Calculated properties

| Crystal | Symmetry | System | Method | Remark | Result |
|---|---|---|---|---|---|
| Ir(001) deposited on rock salt-structured TiN(110) | - | - | r2SCAN+rVV10 | - | ideal work of separation 4.24 J m-2; interfacial work of adhesion (bounded above by 2γ of the metal) 4.24 J m-2; contact angle 79 deg; separation between the metal and substrate slabs 2.00 Å |
| C3H9Br2ITe | C2/c | - | AM05 | doubtful | conduction-band effective mass 5.00 m₀ |
| Hg1 Pt4 Yb1 | F-43m | - | r²SCAN | - | total magnetic moment per atom 0.07 μB/atom |
| NiAs-type MgTe | P63/mmc | +3% [1-100]/[11-20] shear strain | r²SCAN | without LO-TO splitting | highest optical phonon frequency at Γ 308 cm^-1 |
| Ga1 Sb1 Se1 | P3m1 | - | r2SCAN+D4 | - | total magnetic moment per atom 0.00 μB/atom |
| Pb3CdTe4 | R-3m | - | HSE12 | - | calculated band gap 0.96 eV |
| SrCuCrSe3 | P21/m | - | r²SCAN | - | energy above hull (E_hull) 40 meV/atom; cohesive energy 3.96 eV atom⁻¹; crystal density 5.57 g cm⁻³ |
| Ir3 Ti2 V1 | P4/mmm | - | PET-OMAD-S (machine-learned potential) | - | Hill-averaged shear modulus GH 85.94 GPa; Hill-averaged Young's modulus 230.8 GPa; stiffness matrix element C11 406.5 GPa; stiffness matrix element C12 129.0 GPa; stiffness matrix element C13 189.3 GPa; stiffness matrix element C33 371.1 GPa |
| Br5 Fr2 P1 | I4mm | - | HSE | - | calculated direct band gap 3.38 eV; calculated band gap in the presence of spin-orbit coupling 3.11 eV; calculated Eg^dir (with SOC) 3.34 eV |
| KNd(SO4)2 | P-1 | - | r²SCAN | - | isochoric specific heat capacity (298 K) 0.529 kJ/(kg K) |
| Hf1 Pd2 Zr1 | Pmc21 | - | r²SCAN | - | ε1 at 633 nm -2.2; ε2 at 633 nm 20 |
| Cu4 Hf1 S4 | I-42m | - | r²SCAN | signs depend on the cell's orientation | r41 2.75 pm/V; r63 2.56 pm/V |
| O8 Sr6 Ti1 | Fm-3m | vacancy on the oxygen sublattice (V_O), crystallographic site 24e at (0.2, 0, 0), synthesis conditions most favoring the defect | r2SCAN with HSE06 band edges | further charges may be stable | E_form at the VBM (q = +2) -6.29 eV; E_form at the VBM (q = +1) -3.46 eV; E_form at the VBM (q = 0) 0.55 eV |
| Fe6 Mg1 P4 | P-6m2 | - | r²SCAN | - | ρ × λ (worst axis) 41.9 ×10⁻¹⁶ Ω m²; degree of transport spin polarisation -44 % |
| Ca1 Cd2 Cs2 S4 | C2/m | uniaxial [100] strain of -1.2% | r²SCAN | - | strain energy 0.555 meV/atom; uniaxial stress (+ tensile, − compressive) -0.510 GPa |
| Na2Zn(SeO4)2·2H2O | P-1 | - | r2SCAN shifted to the HSE06 gap | - | 589 nm refractive index along an indicatrix axis inclined at 24° to a 1.67; n(589 nm) at 37° from c 1.68; index of refraction at 589 nm along a principal axis tilted 43° from b 1.69 |
| Bi2 K1 Na2 Rb3 | P3m1 | - | r2SCAN+rVV10 | without LO-TO splitting | highest optical phonon frequency at Γ 141 cm^-1 |
| Ga3NP2 | Imm2 | (010) surface, 5.5 Å film | r²SCAN | - | VBM depth below vacuum 5.81 eV |
| K2CdPt2O6 | C2/m | - | r2SCAN + spin-orbit coupling | - | valence-band spin splitting 0.00 meV; α (VB spin splitting) 0.00 eV Å; spin-splitting energy ΔE (CB) 0.00 meV; spin-splitting parameter α of the conduction band 0.00 eV Å |
| FeGa2S4 | I-4 | - | r²SCAN | - | E_form -0.74 eV atom⁻¹ |
| non-crystalline Ge27Ag18Te30Se25 | - | - | r2SCAN+rVV10 | a learned potential made the glass; its conductivities tend to be high | Cahill-Pohl minimum thermal conductivity at room temperature 0.33 W/m-K; Cahill–Pohl κ_min(T → ∞) 0.33 W/m-K; longitudinal elastic wave speed 2.67 km s⁻¹; transverse speed of sound 1.38 km s⁻¹ |
| In2 S3 Te2 | C2/m | - | r2SCAN+D3(BJ) | - | cell volume per atom 28.3 A^3/atom |
| K1 Pt2 Se3 | R-3m | - | r2SCAN+rVV10 | - | total magnetic moment per atom 0.00 μB/atom |
| Ge2 Sn1 V3 | Imm2 | - | revTPSS | doubtful | total magnetic moment per atom 0.55 μB/atom |